DFT results

Task: estimate the r2SCAN meta-GGA result for Sr2Ca7 [P-31m].
Answer: field gradient Vzz (Sr) -0.99 ×10²¹ V/m², field gradient's asymmetry (Sr) 0.00, quadrupole coupling size (Sr) 7.32 MHz and highest NQR line (Sr) 1.22 MHz

Q: What does r2SCAN meta-GGA give for K2TlCd2F7 [I4/mmm]?
A: The field gradient Vzz (Cd) is -2.00 ×10²¹ V/m² and the field gradient's asymmetry (Cd) is 0.00.

Q: What does r2SCAN+U give for Rb4La3PuO8 [R-3m]?
A: The field gradient Vzz (La) is 20.1 ×10²¹ V/m², the field gradient's asymmetry (La) is 0.08, the quadrupole coupling size (La) is 100 MHz and the highest NQR line (La) is 21.4 MHz.

Task: estimate the r2SCAN meta-GGA result for ScHf3Zr2N6 [C2/m].
Answer: field gradient Vzz (Sc) -0.37 ×10²¹ V/m², field gradient's asymmetry (Sc) 0.22, quadrupole coupling size (Sc) 1.96 MHz, highest NQR line (Sc) 0.419 MHz, field gradient Vzz (Zr) -0.74 ×10²¹ V/m² and field gradient's asymmetry (Zr) 0.35

Q: What does r2SCAN meta-GGA give for Sc2Mg2AgAu2Zn [P-4m2]?
A: The field gradient Vzz (Sc) is 0.38 ×10²¹ V/m², the field gradient's asymmetry (Sc) is 0.85, the quadrupole coupling size (Sc) is 2.03 MHz, the highest NQR line (Sc) is 0.401 MHz, the field gradient Vzz (Mg) is 0.15 ×10²¹ V/m² and the field gradient's asymmetry (Mg) is 0.75.

Task: estimate the r2SCAN meta-GGA result for YInGe [Cmcm].
Answer: field gradient Vzz (Y) 1.36 ×10²¹ V/m², field gradient's asymmetry (Y) 0.89, field gradient Vzz (In) -10.7 ×10²¹ V/m², field gradient's asymmetry (In) 0.44, quadrupole coupling size (In) 199 MHz and highest NQR line (In) 32.6 MHz

Q: What does r2SCAN meta-GGA give for EuCuIn4 [Cmcm]?
A: The field gradient Vzz (Eu) is 5.54 ×10²¹ V/m², the field gradient's asymmetry (Eu) is 0.33, the quadrupole coupling size (Eu) is 121 MHz, the highest NQR line (Eu) is 35.5 MHz, the field gradient Vzz (Cu) is -0.37 ×10²¹ V/m² and the field gradient's asymmetry (Cu) is 0.43.

Task: estimate the r2SCAN+rVV10 result for CsLaTeCl2 [Cmcm].
Answer: field gradient Vzz (Cs) 4.97 ×10²¹ V/m², field gradient's asymmetry (Cs) 0.97, quadrupole coupling size (Cs) 0.412 MHz, highest NQR line (Cs) 0.079 MHz, field gradient Vzz (La) -14.8 ×10²¹ V/m² and field gradient's asymmetry (La) 0.00